Simulation summary

Formula  Symmetry  Theory  Result
CsMnSe2  P6222  r2SCAN+rVV10  unit cell volume 387.8 Å³; number of atoms in the cell 12; volume per atom 32.32 Å³
LaAsSb  P4/nmm  SevenNet-0 (machine-learned potential)  unit cell volume (6 atoms) 165.9 Å³